Calculated properties

Cu3Ni4Ge2 [P-3m1] by GGA-PBEsol → lowest optical phonon at the zone centre (negative if imaginary) 84.84 cm⁻¹
Fe2LaSi2 [I4/mmm] by HSE06 → lowest optical phonon at the zone centre (negative if imaginary) 133.7 cm⁻¹
Li2H6PtO6 [P-3], biaxially strained by -1.5% in the (0001) plane by r2SCAN+D3(BJ) → lowest optical phonon at the zone centre (negative if imaginary) 186.0 cm⁻¹
LaFClI [R3m], biaxially strained by -0.75% in the (0001) plane by rVV10 → lowest optical phonon at the zone centre (negative if imaginary) 77.38 cm⁻¹
RbLiZnF6 [P312], -1.5% uniaxial strain along [0001] by PET-OMAD-S (machine-learned potential) → lowest optical phonon at the zone centre (negative if imaginary) 64.10 cm⁻¹
La2MgZnN [P4/mmm], at 1.5 GPa by r²SCAN → lowest optical phonon at the zone centre (negative if imaginary) -48.72 cm⁻¹
PdCuS2 [Pmna] by PET-OMAD-S (machine-learned potential) → lowest optical phonon at the zone centre (negative if imaginary) 38.80 cm⁻¹
Ti2Ag [I4/mmm], -1% uniaxial strain along [001] by r²SCAN → lowest optical phonon at the zone centre (negative if imaginary) 132.2 cm⁻¹
SrBaNa2P2 [P-4m2] by HISS → lowest optical phonon at the zone centre (negative if imaginary) 67.56 cm⁻¹
AlGaAsSb [Pmm2], under 3 GPa pressure by r²SCAN (remark: doubtful: the pseudopotential, basis or grid may have caused an error) → lowest optical phonon at the zone centre (negative if imaginary) 73.31 cm⁻¹
Al4V4Nb3Ta [Pmm2], biaxially strained by +0.5% in the (001) plane by GGA-PBEsol → lowest optical phonon at the zone centre (negative if imaginary) 82.50 cm⁻¹
1T-hafnium(IV) selenide, -0.8% strain applied along the [1-100] axis by rVV10 → lowest optical phonon at the zone centre (negative if imaginary) 82.58 cm⁻¹
PbZnCu2S4 [I-42m] by optB88-vdW → lowest optical phonon at the zone centre (negative if imaginary) 62.92 cm⁻¹
MoBa3O6 [C2/m], biaxially strained by -1% in the (010) plane by r2SCAN+D3(BJ) → lowest optical phonon at the zone centre (negative if imaginary) 52.61 cm⁻¹, mean electronic relative permittivity 4.504, long-wavelength refractive index (mean over directions) 2.122
Bi2CdSiN4 [I-42m], under 10 GPa pressure by GGA-PBEsol → lowest optical phonon at the zone centre (negative if imaginary) -41.78 cm⁻¹
AlW2ZrC2 [P6_3/mmc] by GGA-PBEsol → lowest optical phonon at the zone centre (negative if imaginary) 52.85 cm⁻¹, resistivity from phonons at 300 K (in the basal plane) 55.42 μΩ cm, resistivity from phonons at 300 K (along c) 106.7 μΩ cm, electron-phonon coupling constant λ 0.732, electrons' mean free path at 300 K 2.448 nm